Computed values

SnRhRuFe [#216] by r²SCAN -> volume 15 Å³ per atom
ZnIrTiMg [#216] by GGA-PBEsol -> volume 15 Å³ per atom